Formula	Space group	Method	Remark	Result
NbSbO4	Pna21, No. 33	r²SCAN	-	magnetic moment 0.00 μB per formula unit
KSr2HfTi2ON5	P4/nmm	r²SCAN	-	magnetic moment per formula unit 0.00 μB
Ni3CoFe4	P4/mmm, No. 123	BEEF-vdW	-	net moment per formula unit 13.66 μB
Cd2Tl3AsI4	P-4m2, No. 115	r2SCAN+rVV10	-	total magnetic moment 0.00 μB per formula unit
GeSiS4	I-4, No. 82	r²SCAN	-	magnetic moment per formula unit 0.00 μB
Li3FeO6	P6322, No. 182	HSE06	-	magnetic moment 0.00 μB/formula unit
Rh5Ni2Li8B4	Amm2, No. 38	r²SCAN	-	net magnetisation per formula unit 0.00 μB
TiMnSe3	C2/m, No. 12	r²SCAN	-	magnetic moment per formula unit 0.00 μB
TiCuSbS4	I-42d, No. 122	r2SCAN+rVV10	-	magnetic moment per formula unit 0.00 μB
LaSbRu2O6	R32, No. 155	SCAN	doubtful: the run may have ended in a false, metastable or unconverged electronic or spin state	net magnetisation per formula unit 0.00 μB
IrUSb	F-43m, No. 216	PBEsol	another spin order may be lower	magnetic moment 2.00 μB/formula unit
CuCdGaTe3	Cm	HSE06	-	total magnetic moment 0.00 μB/formula unit
Cr4LaSi2	Pnnm, No. 58	PBE	-	total magnetic moment per formula unit 0.00 μB
MnSeTe	P3m1, No. 156	r2SCAN+rVV10	-	total magnetic moment 3.07 μB per formula unit
Mg3O5Se	R-3m, No. 166	r2SCAN+rVV10	-	total magnetic moment 0.00 μB per formula unit
Ga2FeSe4	P-42m, No. 111	PBE	not the ground state	net magnetic moment 4.00 μB per formula unit
ZnCdSiAs2S	Cmc21, No. 36	HSEsol	-	total spin moment per formula unit 0.00 μB
Ga2HgO4	C2/m, No. 12	r²SCAN	-	total spin moment per formula unit 0.00 μB
PrGaO3	Imma	r²SCAN	4f moments left out	magnetic moment per formula unit 0.00 μB
Co2FeMnGe2	Pmc21, No. 26	MGGAC	another spin order may be lower	total magnetic moment per formula unit 7.37 μB
Fe2Te3O12	P21/c, No. 14	r2SCAN+rVV10	not the ground state	net magnetic moment 10.00 μB/formula unit
NiLaGe	P4/nmm, No. 129	r2SCAN+rVV10	-	magnetic moment 0.00 μB per formula unit
Ca2NiWO6	Fm-3m	PBE	other calculations of this phase find no net moment	total spin moment 2.0 μB/formula unit
TiKPBr	R3m, No. 160	PBEsol	another spin order may be lower	magnetic moment per formula unit 1.0 μB
VRb2O3	Cmcm, No. 63	r2SCAN+U	the magnetic order is undecided	net magnetic moment 1.00 μB/formula unit
SnHgK2S4	I-42m, No. 121	HSEsol	-	net magnetic moment 0.00 μB/formula unit
BeSm2O4	Pna21, No. 33	PBEsol	4f moments left out	magnetic moment 0.00 μB per formula unit
Ni5Fe2Mn	Cmmm, No. 65	PBEsol	another spin order may be lower	total spin moment 11.15 μB/formula unit
PNS	I212121, No. 24	r2SCAN+rVV10	-	net moment per formula unit 0.00 μB
MoCs2I3Br3	P-3m1, No. 164	PBEsol	another spin order may be lower	net moment per formula unit 2.00 μB
VLiHP2O7	P-1, No. 2	r2SCAN+U	-	magnetic moment 0.00 μB/formula unit
Mn2SeSO8	Amm2, No. 38	rSCAN	another spin order may be lower	net moment per formula unit 10.00 μB